Ba₅In₅Sn [P6̄m2, no. 187]
functional: r2SCAN
CIELAB lightness L*: 77
redness (a*): 3
b*: 2
metric chroma C*ab: 3

Ca₂Ni₅C₃ [P4/mbm, no. 127]
functional: r2SCAN
CIELAB lightness L*: 75
redness (a*): 2
b*: 6
metric chroma C*ab: 6